Q: What does r²SCAN give for Fe3Co4Ir (space group P4/mmm)?
A: The interband ε2 (0.5 eV) is 68, the interband ε2 (0.75 eV) is 34, the interband ε2 (1 eV) is 34, the interband ε2 (1.25 eV) is 26, the interband ε2 (1.5 eV) is 23 and the interband ε2 (2 eV) is 22.